Computed values

We ran r²SCAN with HSE06 band edges on O on F's site in rutile MgF2 (space group P42/mnm) and found that its luminescence band width at room temperature for capture of a hole by the defect with charge -1 is 0.85 eV. When an oxygen monovacancy (V_O) in orthorhombic La3GaO6 (space group No. 36) (site 8b at 0.16 0.01 0.27) is calculated with r²SCAN with HSE06 band edges (remark: further charges may be stable), the luminescence band width at room temperature for capture of a hole by the defect with charge +1 is 0.56 eV.